Q: What does r2SCAN+rVV10 give for the cubic Ar(100)/cubic La2Hf2O7(110) interface?
A: The work of separation is 0.169 J/m², the shortest distance across is 3.15 Å and the interface dipole is -0.328 eV.

Task: estimate the r2SCAN+rVV10 result for the chalcopyrite CaGeN2(001)/tetragonal ZnGeAs2(100) interface.
Answer: work of separation 1.55 J/m², shortest distance across 1.80 Å and interface dipole -0.892 eV

Task: estimate the r2SCAN+rVV10 result for the hexagonal GaN(0001)A/cubic Si(111) interface, lattice match 4.
Answer: work of separation 3.42 J/m², shortest distance across 1.71 Å and interface dipole 0.965 eV

Q: What does r2SCAN+rVV10 give for the Ta-ended tungsten carbide-type TaN(10−11)/Os(0001) interface?
A: The work of separation is 5.11 J/m², the work of adhesion (at most twice the metal's surface energy) is 5.11 J/m², the contact angle is 66.3 degrees and the spacing is 2.34 Å.

Task: estimate the r2SCAN+rVV10 result for the monoclinic TaSb2(001)/orthorhombic W2C(111) interface.
Answer: work of separation 3.92 J/m², shortest distance across 2.13 Å and contact potential -0.64 eV

Q: What does r2SCAN+rVV10 give for R-3m Sb2Te3(0001) on I-42d CuAlS2(110)?
A: The work of separation is 0.28 J/m², the shortest distance across is 2.83 Å and the interface dipole is -0.87 eV.

Task: estimate the r2SCAN+rVV10 result for the trigonal BaMg2Sb2(0001)/tetragonal SnO2(100) interface.
Answer: work of separation 1.10 J/m², shortest distance across 1.95 Å and interface dipole -2.04 eV

Task: estimate the r2SCAN+rVV10 result for the RuO2(100)/Au(001) interface.
Answer: work of separation 0.99 J/m², work of adhesion (at most twice the metal's surface energy) 0.99 J/m², contact angle 107 degrees and spacing 1.72 Å

Q: What does r2SCAN+rVV10 give for Ga(010) on SrF2(110) (fluorite structure) (remark: this method failed a lab check: a work of adhesion's change between two substrates)?
A: The work of separation is 0.370 J/m², the work of adhesion (at most twice the metal's surface energy) is 0.365 J/m² and the contact angle is 136 degrees.

Task: estimate the r2SCAN+rVV10 result for the YOF(0001)/Pb(111) interface (remark: this method failed a lab check: a work of adhesion's change between two substrates).
Answer: work of separation 0.320 J/m², work of adhesion (at most twice the metal's surface energy) 0.324 J/m² and contact angle 108 degrees

Q: What does r2SCAN+rVV10 give for F-43m InAs(110) on P-4m2 InGaAs2(112) [zincblende (110)], fit 2?
A: The work of separation is 1.45 J/m², the shortest distance across is 2.46 Å and the interface dipole is -0.05 eV.

Task: estimate the r2SCAN+rVV10 result for the tetragonal Cr5B3(112)/cubic PbS(111) interface (remark: this method failed a lab check: work of separation).
Answer: work of separation 2.45 J/m²

Q: What does r2SCAN+rVV10 give for the half-Heusler LiAlGe(110)/rhombohedral LiRhO2(10-14) interface?
A: The work of separation is 2.28 J/m², the shortest distance across is 1.81 Å and the interface dipole is 0.37 eV.

Task: estimate the r2SCAN+rVV10 result for the trigonal Sb2Te(0001)/hexagonal Ta5N6(0001) interface.
Answer: work of separation 1.82 J/m², shortest distance across 2.81 Å and contact potential 0.75 eV

Task: estimate the r2SCAN+rVV10 result for the hexagonal Mg(0001)/NaTl-type LiGa(110) interface, lattice match 3.
Answer: work of separation 1.14 J/m², shortest distance across 2.79 Å and contact potential -0.286 eV

Q: What does r2SCAN+rVV10 give for the tetragonal MoSi2(001)/trigonal B2O3(01-11) interface (remark: this method failed a lab check: work of separation)?
A: The work of separation is 0.70 J/m².